Calculated properties

Q: What does r²SCAN+rVV10 give for the 189Os Mössbauer spectrum of OsBr₆F₂ (P2₁/c)?
A: The isomer shift against a source of ¹⁸⁹Ir (Os) is 0.76 mm/s.